Calculated properties

## Al2PSe in P-3m1
r²SCAN+rVV10 results
volume of the unit cell: 183.1 Å³
number of formula units Z: 2
volume per atom: 22.89 Å³

## FeN (iron mononitride) in P6_3mc
r2SCAN results
volume of the unit cell (4 atoms): 44.24 Å³

## BaSn2S5 in Pccn
r2SCAN results
volume of the unit cell: 833.0 Å³
number of atoms in the cell: 32

## WRuCoPt in Pmmm
HSE06 results
volume of the unit cell: 55.57 Å³
number of formula units Z: 1

## Cd2SiGeN4 in I-4
ωB97X results
volume of the unit cell: 199.2 Å³
number of atoms in the cell: 16

## WSnSe3Te in P3m1
r²SCAN+rVV10 results
volume of the unit cell (12 atoms): 289.8 Å³

## fcc niobium metal
PBEsol results
volume of the unit cell (4 atoms): 72.36 Å³
volume per atom: 18.09 Å³

## NiCoO2 in P4/mmm
r²SCAN+U+rVV10 results
volume of the unit cell (4 atoms): 37.32 Å³
volume per atom: 9.330 Å³

## cubic perovskite yttrium orthoaluminate
rSCAN results
volume of the unit cell (5 atoms): 49.60 Å³
volume per atom: 9.921 Å³

## Sr3Ca3As4P2 in P-62m
LDA results
volume of the unit cell (12 atoms): 314.1 Å³
volume per atom: 26.17 Å³

## CoNi3 in R-3m
PBEsol results
volume of the unit cell (hexagonal axes, Z = 3): 124.5 Å³

## Ba2InGa3 in Cm
HSE06 results
volume of the unit cell: 332.4 Å³
number of formula units Z: 2